Simulation summary

Q: What does r2SCAN with HSE06 band edges give for O on S's site in Sc2O2S (space group P63/mmc) (in the growth that favours it most)?
A: The formation energy E_f of the defect with charge 0 for a Fermi level at the top of the valence band is 1.39 eV.

Task: estimate the r2SCAN+U result for SnWF6 (space group #15).
Answer: average partial charge on tin by Bader partitioning 1.69 e, average partial charge on tungsten by Bader partitioning 2.75 e and average partial charge on fluorine by Bader partitioning -0.74 e

Task: estimate the r2SCAN result for CoTi2WN5 (space group #36).
Answer: max. atomic moment 1.20 μB, volume magnetization μ0M 0.00 T, absolute spin polarisation at the Fermi level 0.00 % and lowest energy among non-FM spin configurations, referenced to FM -41 meV per magnetic atom

Q: What does r2SCAN+U give for CoGaWO6 (space group #102)?
A: The mn* parallel to the (001) plane is 1.1 m0 and the electron m* (∥ c) is 2.2 m0.

Task: estimate the r2SCAN result for CaCl4 (space group #2) (constrained to the SrCl4 lattice) (remark: without LO-TO splitting).
Answer: ω_max(Γ) 378 cm-1

Task: estimate the r2SCAN+rVV10 result for AgBi3 (space group #44).
Answer: theoretical energy band gap 0.00 eV

Task: estimate the r2SCAN result for La2HfIr4Si3 (space group #115).
Answer: interband imaginary permittivity ε″ at 3 eV 13 and interband imaginary permittivity ε″ at 5 eV 11

Q: What does HSE06 give for Be3ZnS3Se (space group P3m1)?
A: The theoretical Eg^dir is 4.577 eV.